First-principles data

* magnesium nickel telluride MgNi2Te3 [No. 182], (0001) biaxial strain, ε = +1.6%: DFT (r2SCAN) density of states within about 0.4 eV of the Fermi level 0.593 states/eV per atom, energy relative to the unstrained cell 3.512 meV/atom, mean in-plane stress, positive in tension 1.714 GPa
* Ag-Ga compound AgGa6 [No. 123], neutral V_Ga (12-fold site), supercell of 28 atoms: DFT (r2SCAN) density of states within about 0.4 eV of the Fermi level 0.360 states/eV per atom
* Pd2AuIn [P4/mmm], neutral C interstitial, 32-atom cell: r2SCAN-L density of states within about 0.4 eV of the Fermi level 0.336 states/eV per atom
* HfTaRh2 [P-1]: optB88-vdW density of states within about 0.4 eV of the Fermi level 0.676 states/eV per atom
* Fe-Ir-Rh-Pd compound FeIrRhPd [No. 99]: DFT (PBEsol) density of states within about 0.4 eV of the Fermi level 1.167 states/eV per atom, largest spin moment on one atom 2.561 μB
* HfRh6SiP3 [No. 174]: r2SCAN+SOC density of states within about 0.4 eV of the Fermi level 0.427 states/eV per atom
* lutetium palladium platinum phosphide Lu2PdPtP2 [No. 8]: r2SCAN+SOC density of states within about 0.4 eV of the Fermi level 0.339 states/eV per atom
* Ba-Ca compound Ba5Ca [No. 123]: rMS-RPBEl density of states within about 0.4 eV of the Fermi level 1.533 states/eV per atom
* Zr3GeN [No. 63], O_N, sublattice concentration 1/6: TM density of states within about 0.4 eV of the Fermi level 0.453 states/eV per atom
* La8SiSb5 [No. 82]: MGGAC density of states within about 0.4 eV of the Fermi level 0.882 states/eV per atom
* strontium ruthenium cobalt germanide Sr2RuCo3Ge4 [No. 21], Pb_Ge (next to 4 Co), sublattice concentration 1/12: DFT (r2SCAN) density of states within about 0.4 eV of the Fermi level 0.538 states/eV per atom
* IrCoZn6 [Pmm2]: vdW-DF-cx density of states within about 0.4 eV of the Fermi level 0.428 states/eV per atom